Simulation summary

BaMg6Si2 in P4/mmm, #123 / r²SCAN / free-carrier plasma energy without interband screening: 4.53 eV / lowest of the three principal unscreened plasma energies: 4.20 eV / ħω of the lowest plasmon: 11.60 eV / −ε1/ε2 at 633 nm: 0.30 / opaque-surface solar absorptance α_sol: 36 % / luminous transmittance of a 10 nm thick film: 17 %
Cr5Se6 in P-31c, #163 / r²SCAN / shortest Cr–Se bond length: 2.58 Å
C8H24Ge4MnN2S10 in I-4, #82 / r2SCAN+rVV10 / in-plane electron effective mass m*ab: 5.1 m0 / electron effective mass along the c axis: 3.5 m0
BaCoP2O7 in P-1, #2 / r2SCAN+U / hole effective mass at 30° from the a axis: 24 m0
BaSm2O4 in Pnma, #62, 300 K / r²SCAN / median velocity of phonons carrying heat along the best-conducting direction: 1.9 km/s / median τ of heat-carrying phonons along the κ_max direction: 5.3 ps
AgMnZnAsTe4 in I-4, #82 / r²SCAN / mass density: 5.316 g/cm³ / average distance from each atom to its closest neighbor: 2.701 Å / a-axis length: 6.360 Å / c lattice constant: 12.56 Å / ⟨d⟩ from the Zn site to its 4 NNs: 2.658 Å
Y4AgBiS8 in R3m, #160, 300 K / r2SCAN+rVV10 / third-order force as a percentage of the second-order force for classical thermal displacements: 20 / four-phonon share of heat-carrying phonon scattering in per cent: 11 / tunnelling contribution as a percentage of thermal conductivity: 10
C18H18Bi2Br6S4 in P-1, #2 / r2SCAN+rVV10 / hole DOS effective mass: 8.0 m0 / effective density of states at the valence band edge at 300 K: 5.7e+20 cm^-3 / valence-band separation Ev1 − Ev2: 0.35 eV